Compound, Symmetry, Method, Remark, Highest Γ-point phonon frequency [cm-1]
monoclinic VTi5C6, No. 12, r2SCAN meta-GGA, without LO-TO splitting, 749